Ti2WRh3 [P4/mmm] | SevenNet-l3i5 (machine-learned potential) | elastic stiffness c11: 279.1 GPa | elastic stiffness c12: 188.0 GPa | elastic stiffness c13: 189.9 GPa | elastic stiffness c33: 300.5 GPa | elastic stiffness c44: -19.58 GPa